First-principles data

Compound & Space group & Functional & Result \\
\hline
monoclinic ZrTa$_{2}$O$_{7}$ & Cm & r²SCAN & total magnetic moment 0.00 μB per formula unit \\
hexagonal MnNi$_{3}$ & P6$_{3}$/mmc & AM05 & total spin moment 4.44 μB per formula unit \\
tetragonal Hf$_{2}$NbTe$_{2}$ & I4/mmm & r2SCAN+D4 & magnetic moment 0.00 μB/formula unit \\
(BF3)(SeOF2)(CF4)2 & P1 & r2SCAN+D4 & total magnetic moment 0.00 μB per formula unit \\
tetragonal BeAl$_{2}$GeN$_{4}$ & I$\bar{4}$2m & r²SCAN & magnetic moment per formula unit 0.00 μB \\
monoclinic Li$_{3}$Ni$_{4}$CrO$_{8}$ & C2/m & r2SCAN+U & magnetic moment per formula unit 5.00 μB \\
orthorhombic K$_{3}$CoO$_{2}$ & Pnma & r²SCAN & magnetic moment 0.00 μB per formula unit \\
rhombohedral Rb$_{2}$K$_{2}$TiSiF$_{12}$ & R$\bar{3}$m & r²SCAN & magnetic moment per formula unit 0.00 μB \\